Simulation summary

Ag2O7S2 [P-1] / DFT-r2SCAN / bulk modulus K: 42 GPa
ordered Hf0.5Zr0.5O2 [Pc], aluminum–silicon defect pair (Al_Zr–Si_Hf), ordered alloy / DFT-HSE06 (remark: the host may rearrange around Al_Zr–Si_Hf(+2); the host may rearrange around Al_Zr(+1)) / binding energy (Fermi level at the host's own trapped hole's level, energy cost of separating the pair): 0.77 eV
Sc5MnPd4 [P4/mmm], spins alternating (001) planes / DFT-PBEsol / unit cell dimension a: 3.216 Å / c-axis lattice parameter: 16.44 Å / density: 6.890 g/cm3 / average nearest-neighbor distance: 2.786 Å
Ca5Si3 on SiGe(110) / r2SCAN with HSE06 band edges / barrier height Φ_Bn: 0.74 eV / barrier height Φ_Bp: 0.29 eV
AuBrCl2K4 [P2/m] / r2SCAN+rVV10 / energy offset between the first and second valence bands: 0.96 eV
C11H12N4S2 [P-1] / r2SCAN+rVV10 / atomic volume: 10.1 A^3/atom
LaMnSbO6 [P312], -1% biaxial strain in the (0001) plane / rVV10+U / atomic volume: 13.6 A^3/atom
Te segregated on the Si site at the C49-TiSi2(021)/Si(110) contact interface, impurity sheet density 1.19×10¹⁴ cm⁻² / DFT-r2SCAN (remark: the contact is strongly strained; the reference site may not be converged; an idealized interface; this method failed its lab check) / segregation energy relative to bulk silicon: -2.46 eV / energy change on moving the dopant from bulk C49-TiSi2 to the interface: -2.00 eV / dopant partition energy in C49-TiSi2 relative to the interior of silicon: -0.45 eV
CO5Sc6 [C2/m] / DFT-r2SCAN / Fermi-level density of states: 0.30 per eV per atom
HfSe2 on PtS2 / HSE06 with r2SCAN's spin-orbit shift / computed band gap E_g of the bottom layer: 2.621 eV / computed band gap E_g of the top layer: 1.132 eV
AgLi3O6Sn2 [P21] / DFT-HSE06 / atomic volume: 13.7 A^3/atom
In4RaTe7 [Pc] / DFT-r2SCAN / density: 5.56 g/cm3 / energy relative to competing phases: 25 meV atom⁻¹ / energy of cohesion: 2.97 eV atom⁻¹
O4PaY [I41/amd] / TASK / computed E_g^dir − E_g (TASK): 0.12 eV
MoN3Y [C2/c] / DFT-r2SCAN / E_above_hull: 0.0 meV atom⁻¹ / energy of cohesion: 5.94 eV atom⁻¹ / density: 5.06 g/cm3
As4La2Pd3Ti [P-4m2] / DFT-r2SCAN / average Bader volume per La atom: 22.2 Å^3 / average Bader volume per Ti atom: 12.7 Å^3 / average Bader volume per Pd atom: 19.5 Å^3 / average Bader volume per As atom: 21.3 Å^3
AsCTiW [P-6m2] / DFT-r2SCAN / density: 10.04 g/cm3 / average nearest-neighbor distance: 2.271 Å / unit cell dimension a: 3.213 Å / c-axis lattice parameter: 11.79 Å / average of the 3 shortest interatomic distances from the W site: 2.150 Å